{"compound": "LiNbO3-type MgSiO₃", "method": "rigid-ion Morse (force field)", "volume of the unit cell (hexagonal axes, Z = 6) [Å³]": 266.9}
{"compound": "Pb5Ge3O11", "space_group": "P3", "method": "rVV10", "unit-cell volume (Z = 3) [Å³]": 1005}
{"compound": "GaIn₃Te₂Se₂", "space_group": "#156", "method": "r2SCAN+D3(BJ)", "volume of the unit cell [Å³]": 502.3, "number of formula units Z": 2}
{"compound": "Tc₄V₃Ti₂", "space_group": "#164", "method": "r²SCAN", "unit cell volume (9 atoms) [Å³]": 126.7, "volume per atom [Å³]": 14.08}
{"compound": "MnVBaH₆", "space_group": "#46", "method": "r²SCAN", "unit cell volume (36 atoms) [Å³]": 389.2}
{"compound": "Fe₈MnCu₁₆Si₇Se₃₂", "space_group": "#5", "method": "r²SCAN", "cell volume [Å³]": 2703, "number of atoms in the cell": 128}
{"compound": "SnGeO₄", "space_group": "#65", "method": "GGA-PBE", "unit-cell volume [Å³]": 133.9, "number of formula units Z": 2, "volume per atom [Å³]": 11.16}
{"compound": "Al₃Tl₂In₂Sb₇", "space_group": "#160", "method": "PET-OMat-S (machine-learned potential)", "conventional cell volume (hexagonal axes) [Å³]": 1443, "number of atoms in the cell": 42}
{"compound": "AlWZrC", "space_group": "#187", "method": "r²SCAN", "unit cell volume [Å³]": 119.8, "number of formula units Z": 2}
{"compound": "In₅CsS₈", "space_group": "#12", "method": "r²SCAN", "volume of the conventional unit cell (Z = 2) [Å³]": 684.3}
{"compound": "Ba2SbPO6", "space_group": "Fm-3m", "method": "MACE-MPA-0 (machine-learned potential)", "conventional cell volume [Å³]": 553.6, "number of formula units Z": 4}
{"compound": "GdCs₅O₄", "space_group": "#146", "method": "GGA-PBE", "volume of the unit cell (hexagonal axes, 30 atoms) [Å³]": 915.6}
{"compound": "CuAgRbBr₄", "space_group": "#131", "method": "GGA-PBEsol", "unit cell volume [Å³]": 474.7, "number of formula units Z": 2, "volume per atom [Å³]": 33.91}
{"compound": "AgNi₈Sc₃", "space_group": "#160", "method": "r²SCAN", "unit cell volume (hexagonal axes, 36 atoms) [Å³]": 473.8}
{"compound": "Pt₄Nb", "space_group": "#87", "method": "HSE", "unit cell volume [Å³]": 154.5, "number of atoms in the cell": 10, "volume per atom [Å³]": 15.45}
{"compound": "ZrHfCa₂Sb₄", "space_group": "#10", "method": "MS-PBEl", "unit-cell volume [Å³]": 226.0, "number of formula units Z": 1}
{"compound": "Cu₈SF₆", "space_group": "#148", "method": "B3LYP+SOC", "remark": "doubtful: it relaxed to a cell whose proportions differ from the given one's by over 8%", "unit cell volume (hexagonal axes, 45 atoms) [Å³]": 618.7}
{"compound": "B20 CoSi", "method": "GGA-PBEsol", "conventional cell volume [Å³]": 84.39, "number of formula units Z": 4}
{"compound": "Hf₄Y₂BaSe₁₂", "space_group": "#162", "method": "r2SCAN+rVV10", "cell volume [Å³]": 547.4, "number of formula units Z": 1, "volume per atom [Å³]": 28.81}
{"compound": "GeTiO₄", "space_group": "#65", "method": "LDA+U", "volume of the conventional unit cell [Å³]": 117.2, "number of formula units Z": 2}
{"compound": "Al₂Mg₂Se₅", "space_group": "#164", "method": "SCAN+rVV10", "unit cell volume [Å³]": 208.5, "number of atoms in the cell": 9}
{"compound": "Ni₃Co₃Fe₂", "space_group": "#99", "method": "r²SCAN", "unit cell volume (Z = 1) [Å³]": 87.23}
{"compound": "Ni₂Pt₂Co₃Mn", "space_group": "#12", "method": "SevenNet-0 (machine-learned potential)", "unit cell volume (16 atoms) [Å³]": 199.0, "volume per atom [Å³]": 12.44}
{"compound": "Y₃CdN", "space_group": "#47", "method": "DFT-LDA", "cell volume V [Å³]": 105.1, "number of formula units Z": 1, "volume per atom [Å³]": 21.03}